Calculated properties

The (001) surface plane of Ni40IrTe32 in Pm, No. 6 was studied in r²SCAN, where its surface energy per unit area equals 0.1 J/m^2.